{"formula": "lutetium titanium nitride Lu4TiN5", "sg": "I4/m", "case": "(310) facet", "xc": "r2SCAN", "work function [eV]": 2.2}
{"formula": "MgHgSi2P4", "sg": "I-4", "case": "Si on the Mg site", "xc": "r2SCAN with HSE06 band edges", "unpaired electrons (charge +2)": 0.00, "unpaired electrons (charge +1)": 1, "unpaired electrons (charge 0)": 0.00}
{"formula": "F-43m HfPdSn (110) with a Fm-3m CaF2 (110) overlayer", "xc": "r2SCAN+rVV10 with HSE06 band edges", "valence offset (film less substrate) [eV]": -6.73, "conduction offset (film less substrate) [eV]": 2.19}
{"formula": "Y2IrPd", "sg": "P4/mmm", "xc": "r2SCAN", "computed band gap with spin-orbit coupling [eV]": 0.00}
{"formula": "BaInO6I", "sg": "P312", "xc": "LDA", "mean electronic relative permittivity": 3.425, "long-wavelength refractive index (mean over directions)": 1.851, "birefringence (extraordinary less ordinary index)": -0.125}
{"formula": "potassium cadmium telluride K2Cd3Te4", "sg": "Pnma", "xc": "r2SCAN+rVV10", "energy of formation [eV per atom]": -0.8}
{"formula": "Sm3ONSe2", "sg": "C2/m", "xc": "r2SCAN", "remark": "4f levels left out", "density [g/cm³]": 6.83}
{"formula": "SrMnF6", "sg": "P-31c", "xc": "HSE06", "computed band gap [eV]": 5.7}
{"formula": "calcium gallium arsenide CaGa2As2", "sg": "P6_3/mmc", "case": "O at the As position, optimal growth conditions for forming the defect", "xc": "r2SCAN with HSE06 band edges", "remark": "further charges may be stable", "formation energy with Fermi level in mid gap [eV]": 1.37}
{"formula": "actinium niobium chloride AcNb6Cl18", "sg": "R-3", "xc": "r2SCAN+rVV10", "nearest neighbours (Nb–Cl) [Å]": 2.44, "nearest neighbours (Ac–Cl) [Å]": 2.88}
{"formula": "Fe2CoGe", "sg": "F-43m", "case": "(110) surface, 8.0 Å film", "xc": "r2SCAN", "surface energy [J/m²]": 1.9}
{"formula": "intermetallic FePt3", "sg": "P4/mmm", "case": "Cr at the Fe position, site fraction 1/8", "xc": "PBEsol", "density of states within about 0.4 eV of the Fermi level [states/eV per atom]": 0.983, "spin polarisation near the Fermi level [%]": -10.83, "net spin moment of the cell [μB]": 2.122, "largest spin moment on one atom [μB]": 3.300}